Computed values

| Crystal | Symmetry | Method | Remark | Result |
|---|---|---|---|---|
| PbHgSeTe | R3m | DFT (PBE) | - | volume of the unit cell (hexagonal axes) 363.6 Å³; number of formula units Z 3 |
| Sr2ZrPbO6 | R3 | WC | - | unit-cell volume (hexagonal axes, 30 atoms) 433.8 Å³; volume per atom 14.46 Å³ |
| PtNi7 | P-6m2 | SevenNet-0 (machine-learned potential) | - | volume of the unit cell (Z = 1) 91.98 Å³ |
| zirconium nickel tin half-Heusler | - | rVV10 | - | unit cell volume (12 atoms) 237.4 Å³ |
| Ga₃AlAs₄ | Fmm2 | r2SCAN meta-GGA | - | volume of the unit cell 729.2 Å³; number of atoms in the cell 32 |
| nickel monophosphide | P2₁/c | DFT (PBE) | - | conventional cell volume (Z = 4) 106.1 Å³ |
| ZrSi5N8 | Pm | PET-OMat-S (machine-learned potential) | - | cell volume 163.5 Å³; number of formula units Z 1; volume per atom 11.68 Å³ |
| Ba₄Mg₂Sb₃As | Cm | PET-MAD-S 1.6 (machine-learned potential) | - | unit cell volume (20 atoms) 742.3 Å³ |
| Li₂HfVO₄ | P1̄ | r2SCAN meta-GGA | - | unit cell volume (16 atoms) 153.6 Å³ |
| Li₂VO₂N | Imm2 | r²SCAN+rVV10 | - | unit-cell volume 127.1 Å³; number of atoms in the cell 12 |
| B20 MnSi | P213 | DFT-LDA | doubtful | unit-cell volume (Z = 4) 87.49 Å³; volume per atom 10.94 Å³ |
| CuNiTe | C2/m | r²SCAN+rVV10 | - | unit cell volume 210.1 Å³; number of formula units Z 4; volume per atom 17.51 Å³ |